Computed values

compound  symmetry  system  method  remark  midgap formation energy [eV]
Rb2Na3ReO6  C2/m  nitrogen dopant on an oxygen site (N(O)), site 8j at 0.22 0.37 0.7, in the growth that favours it most  r2SCAN with HSE06 band edges  -  2.19
PrHo3S6  P2_1/m  sulfur vacancy (V(S)), site 2e at 0.48 0.25 0.11, in the growth that favours it most  r2SCAN with HSE06 band edges  further charges may be stable  0.07